When Ca2TiGeO6 (space group P2_1/c) is calculated with r²SCAN, the high-frequency dielectric constant ε∞ is 4.82, the min. optical phonon freq. (Γ point) is 105 cm⁻¹, the wavenumber of the highest vibrational mode at the Brillouin zone center with TO–LO splitting is 829 cm⁻¹, the lowest polar phonon frequency is 105 cm⁻¹ and the static birefringence is 5.28.

We ran r²SCAN on Rb4Ba5W7O28 (space group P2) and found that its high-frequency dielectric constant ε∞ is 2.91, its min. optical phonon freq. (Γ point) is 18 cm⁻¹ and its wavenumber of the highest vibrational mode at the Brillouin zone center with TO–LO splitting is 964 cm⁻¹.